DFT results

Ni2In-type CaH2 (space group P63/mmc), started as Cmcm | LDA | energy relative to the Pnma structure 37.56 meV/atom